Sr2Zn3Ga [Fmmm] by r²SCAN → reflectance at 450 nm 42 %, reflectance at 550 nm 64 %, reflectance at 633 nm 76 %, reflectance at 650 nm 77 %
tetragonal Nb5Si3 [I4/mcm] by r²SCAN → reflectance at 450 nm 47 %, reflectance at 550 nm 50 %, reflectance at 633 nm 54 %, reflectance at 650 nm 54 %
hexagonal SnNb4SiC2 [P-6m2] by r²SCAN → reflectance at 450 nm 47 %, reflectance at 550 nm 53 %, reflectance at 633 nm 54 %, reflectance at 650 nm 53 %
KPt6AgB2 [P6/mmm] by r²SCAN → reflectance at 450 nm 58 %, reflectance at 550 nm 59 %, reflectance at 633 nm 63 %, reflectance at 650 nm 64 %
cubic RuFe2Ta [F-43m] by r²SCAN → reflectance at 450 nm 59 %, reflectance at 550 nm 53 %, reflectance at 633 nm 57 %, reflectance at 650 nm 57 %
hexagonal Pt3Ti [P6_3/mmc] by r²SCAN → reflectance at 450 nm 62 %, reflectance at 550 nm 61 %, reflectance at 633 nm 61 %, reflectance at 650 nm 61 %
tetragonal CuPd2Ti [I4/mmm] by r²SCAN → reflectance at 450 nm 53 %, reflectance at 550 nm 54 %, reflectance at 633 nm 58 %, reflectance at 650 nm 59 %
CaCoB [P4/nmm] by r²SCAN+rVV10 → reflectance at 450 nm 30 %, reflectance at 550 nm 42 %, reflectance at 633 nm 42 %, reflectance at 650 nm 42 %
NiAgZn4 [C2/m] by r²SCAN → reflectance at 450 nm 60 %, reflectance at 550 nm 57 %, reflectance at 633 nm 58 %, reflectance at 650 nm 59 %
NiPt3Cu12 [P4/mmm] by r²SCAN → reflectance at 450 nm 58 %, reflectance at 550 nm 61 %, reflectance at 633 nm 66 %, reflectance at 650 nm 66 %
tetragonal RhLaGe3 [I4mm] by r²SCAN → reflectance at 450 nm 52 %, reflectance at 550 nm 53 %, reflectance at 633 nm 55 %, reflectance at 650 nm 55 %
tetragonal NiMgSi [P4/nmm] by r²SCAN → reflectance at 450 nm 36 %, reflectance at 550 nm 44 %, reflectance at 633 nm 47 %, reflectance at 650 nm 49 %
orthorhombic Rh2NiZr3 [Cmmm] by r²SCAN → reflectance at 450 nm 40 %, reflectance at 550 nm 39 %, reflectance at 633 nm 50 %, reflectance at 650 nm 53 %
tetragonal W4VTa [P4/mmm] by r²SCAN → reflectance at 450 nm 54 %, reflectance at 550 nm 53 %, reflectance at 633 nm 56 %, reflectance at 650 nm 57 %
hexagonal PdScAs [P6_3mc] by r²SCAN → reflectance at 450 nm 49 %, reflectance at 550 nm 46 %, reflectance at 633 nm 46 %, reflectance at 650 nm 45 %
orthorhombic Ga2RhMg3 [Immm] by r²SCAN → reflectance at 450 nm 49 %, reflectance at 550 nm 52 %, reflectance at 633 nm 59 %, reflectance at 650 nm 62 %
orthorhombic AgBaGe [Pmma] by r²SCAN → reflectance at 450 nm 45 %, reflectance at 550 nm 40 %, reflectance at 633 nm 35 %, reflectance at 650 nm 35 %
tetragonal SnAu2Sr3 [P4/mmm] by r²SCAN → reflectance at 450 nm 35 %, reflectance at 550 nm 52 %, reflectance at 633 nm 64 %, reflectance at 650 nm 65 %
Sc2Cu2Sn [P4/mbm] by r²SCAN → reflectance at 450 nm 50 %, reflectance at 550 nm 52 %, reflectance at 633 nm 54 %, reflectance at 650 nm 55 %
tetragonal Sn8MgSr2 [P4/mmm] by r²SCAN → reflectance at 450 nm 76 %, reflectance at 550 nm 80 %, reflectance at 633 nm 81 %, reflectance at 650 nm 81 %
tetragonal NiCo2 [I4_1/amd] by r²SCAN → reflectance at 450 nm 61 %, reflectance at 550 nm 60 %, reflectance at 633 nm 64 %, reflectance at 650 nm 65 %
tetragonal Sn2InHf9 [P4/mmm] by r²SCAN → reflectance at 450 nm 50 %, reflectance at 550 nm 50 %, reflectance at 633 nm 62 %, reflectance at 650 nm 63 %
tetragonal Zn4Ir2Ca [I4/mmm] by r²SCAN → reflectance at 450 nm 36 %, reflectance at 550 nm 48 %, reflectance at 633 nm 55 %, reflectance at 650 nm 56 %
tetragonal Au2AgY2 [P4/mbm] by r²SCAN → reflectance at 450 nm 36 %, reflectance at 550 nm 56 %, reflectance at 633 nm 67 %, reflectance at 650 nm 67 %